{"compound": "cubic spinel CuIn₅S₈", "method": "r²SCAN", "strongest IR peak position [cm-1]": 212, "IR intensity of the most intense mode [km/mol]": 4044, "total infrared absorption intensity [km/mol]": 5347, "ωLO,max [cm-1]": 327}
{"compound": "Mg₀.₇₅Ni₀.₂₅S", "space_group": "Fm-3m", "system": "substitutionally disordered alloy", "method": "r²SCAN", "atomic volume [Å3/atom]": 16.8}
{"compound": "CdInAsS", "space_group": "R3m", "system": "C on As's site", "method": "DD-RSH-CAM", "acceptor ionization energy (0/1-) [eV]": 0.04, "(0/1-) acceptor level below the conduction band [eV]": 1.06}
{"compound": "SnSeTe (Te content 75%)", "space_group": "Pnma", "system": "substitutionally disordered alloy", "method": "HSE", "theoretical minimum direct band gap [eV]": 1.12}
{"compound": "Ta-V-W-Mn compound Ta₄VWMn₂", "space_group": "P4/mmm", "system": "under biaxial strain of +2% in the (001) plane", "method": "r²SCAN", "density of electronic states g(E) within roughly 0.2 eV on either side of the Fermi level [states/eV per atom]": 0.721, "ΔE vs. the undeformed cell [meV per atom]": 16.49, "mean in-plane stress (negative in compression) [GPa]": 8.056}
{"compound": "ordered GdI₀.₅Cl₂.₅", "space_group": "Pm", "method": "r²SCAN+rVV10", "number of electrons in occupied 5d states per Gd atom": 1.6, "number of electrons in occupied 4f states per Gd atom": 7.1, "normalized first moment of the occupied Gd 4f projected density of states about the VBM [eV]": -4.54, "number of electrons in occupied 5p states per I atom": 5.2, "normalized first moment of the occupied I 5p projected density of states about the VBM [eV]": -0.92, "number of electrons in occupied 3p states per Cl atom": 5.4}
{"compound": "YIn/gallium nitride (0001) metal-semiconductor junction", "method": "r²SCAN", "interfacial energy [J/m²]": -0.26}
{"compound": "K₃Y₃PuSe₈ (potassium yttrium plutonium selenide)", "space_group": "R-3m", "method": "r²SCAN+rVV10", "Pu-site μ_spin magnitude (incl. SOC) [μ_B]": 3.98}
{"compound": "orthorhombic copper metagermanate", "space_group": "Pmma", "system": "Pt-for-Cu substitution (Pt_Cu), 1 of 6 replaced", "method": "PBEsol+DMFT", "remark": "not the ground state", "long-time d-shell moment in the paramagnet (maximum over sites) [μ_B]": 0.928, "max. instantaneous d moment [μ_B]": 0.972}
{"compound": "V3Mo3Ni2", "space_group": "R32", "method": "r²SCAN", "net spin moment [μB per atom]": 0.32}
{"compound": "Mn2Ni3Ga", "space_group": "P-3m1", "method": "r²SCAN", "N(EF) [per eV per atom]": 0.74}
{"compound": "La5InGa4", "space_group": "P4/mmm", "method": "r²SCAN", "N(EF) [per eV per atom]": 0.46}
{"compound": "YNbN₂ (yttrium niobium nitride)", "space_group": "P6₃/mmc", "method": "r²SCAN", "Y-projected mean phonon frequency [cm-1]": 211, "Nb-projected mean phonon frequency [cm-1]": 239, "N-projected mean phonon frequency [cm-1]": 520}
{"compound": "Dy₂OS₂", "space_group": "Pnma", "system": "interstitial H atom (Hᵢ), optimal growth conditions for forming the defect", "method": "r²SCAN with HSE06 band edges", "defect formation energy E^f for a mid-gap Fermi level [eV]": 1.38}
{"compound": "indium arsenide/In₀.₂₅Al₀.₂₅Ga₀.₅As heterojunction grown on In₀.₆₂₅Al₀.₃₇₅As(001)", "method": "HSE06 + SOC", "conduction band offset Ec(In₀.₂₅Al₀.₂₅Ga₀.₅As) − Ec(InAs) [eV]": 0.495, "valence band offset Ev(InAs) − Ev(In₀.₂₅Al₀.₂₅Ga₀.₅As) [eV]": 0.127, "theoretical band gap of InAs [eV]": 0.319, "theoretical band gap of In₀.₂₅Al₀.₂₅Ga₀.₅As [eV]": 0.941}
{"compound": "GaAl₃AsSb₃", "space_group": "P3m1", "method": "WC", "theoretical electronic band gap [eV]": 0.00}